Calculated properties

[r2SCAN] Pd8SnTe2 (space group C2/m): E_hull = 15 meV atom⁻¹, crystal binding energy relative to isolated atoms = 4.05 eV atom⁻¹, Fermi-level density of states = 0.36 per eV per atom, unenhanced Sommerfeld coefficient γ = 9.2 mJ/(mol K²), ρ = 10.78 g/cm3, DFT+SOC formation energy = -0.351 eV atom⁻¹
[PBEsol+DMFT] V12MoW (space group P-1): electronic heat capacity coefficient = 64.51 mJ/(mol K²)
[r2SCAN] ScCoPdIn (space group F-43m, No. 216): E_hull = 42 meV atom⁻¹, crystal binding energy relative to isolated atoms = 4.38 eV atom⁻¹, Fermi-level density of states = 0.33 per eV per atom, unenhanced Sommerfeld coefficient γ = 3.12 mJ/(mol K²), ρ = 8.16 g/cm3
[PBEsol+DMFT] BaCaRh4In2 (space group P2/m): electronic heat capacity coefficient = 18.240 mJ/(mol K²)
[r2SCAN] amorphous Fe57B20Hf13Zr10 (remark: a learned potential made the glass): vibrational entropy at 300 K = 3.38 k_B per atom, ZPE = 45.1 meV atom⁻¹
[harmonic phonons in HSE06 (as a correction to r2SCAN's)] SiB2O5 (space group P212121): HSE06 ratio of the top to the bottom of the first phonon gap (1 if gapless) = 1.01, HSE06 zero-point energy = 125.1 meV atom⁻¹, vibrational entropy at 298 K (HSE06) = 71.2 J/(mol K), isochoric phonon heat capacity at 298 K (harmonic, HSE06 hybrid functional) = 97.6 J/(mol K)
[r2SCAN] Ba6PtRu2O12Cl2 (space group P-3m1, No. 164): molar heat capacity at constant volume at 50 K = 152 J/(mol K), molar heat capacity at constant volume at 100 K = 281 J/(mol K), molar heat capacity at constant volume at 200 K = 416 J/(mol K), molar heat capacity at constant volume at 298 K = 481 J/(mol K), molar heat capacity at constant volume at 600 K = 545 J/(mol K), molar heat capacity at constant volume at 1000 K = 564 J/(mol K)
[r2SCAN] ScNiPdSn (space group F-43m, No. 216): E_hull = 35 meV atom⁻¹, crystal binding energy relative to isolated atoms = 4.69 eV atom⁻¹, Fermi-level density of states = 0.49 per eV per atom, unenhanced Sommerfeld coefficient γ = 4.60 mJ/(mol K²), ρ = 8.36 g/cm3, DFT+SOC formation energy = -0.676 eV atom⁻¹
[PBEsol] Y3AlO (space group Pm-3m, No. 221): wavenumber of the lowest-lying optical phonon at the Brillouin zone centre (negative if imaginary) = 151.2 cm-1, mean linear expansion coefficient α at 300 K = 10.52 ppm/°C, average Grüneisen parameter at 300 K = 1.541, molar heat capacity at constant pressure and 300 K = 116.90 J/(mol K), entropy at 298.15 K = 151.80 J/(mol K)
[r2SCAN] YIn(BO3)2 (space group R-3, No. 148): vibrational entropy S_vib at T = 50 K = 9 J/(mol K), vibrational entropy S_vib at T = 100 K = 38 J/(mol K), vibrational entropy S_vib at T = 200 K = 104 J/(mol K), vibrational entropy S_vib at T = 298 K = 161 J/(mol K), vibrational entropy S_vib at T = 600 K = 293 J/(mol K), vibrational entropy S_vib at T = 1000 K = 407 J/(mol K)
[r2SCAN] Ti4Ir2N (space group Fd-3m, No. 227): E_hull = 23 meV atom⁻¹, crystal binding energy relative to isolated atoms = 6.58 eV atom⁻¹, Fermi-level density of states = 0.92 per eV per atom, unenhanced Sommerfeld coefficient γ = 15.26 mJ/(mol K²), ρ = 10.04 g/cm3, DFT+SOC formation energy = -1.191 eV atom⁻¹
[r2SCAN+rVV10] BaGaBi2 (space group P4/mmm, No. 123): E_hull = 182 meV atom⁻¹, crystal binding energy relative to isolated atoms = 3.05 eV atom⁻¹, Fermi-level density of states = 0.40 per eV per atom, unenhanced Sommerfeld coefficient γ = 3.76 mJ/(mol K²), ρ = 8.32 g/cm3, DFT+SOC formation energy = -0.488 eV atom⁻¹